First-principles data

1. amorphous Si54La40B6 oxide: r2SCAN+rVV10 (remark: a learned potential made the glass) glass-limit thermal conductivity at 300 K from Cahill's formula 0.85 W/mK, high-temperature amorphous limit of thermal conductivity (Cahill–Pohl) 0.94 W/mK, longitudinal sound velocity 4.84 km s⁻¹, vT 2.54 km s⁻¹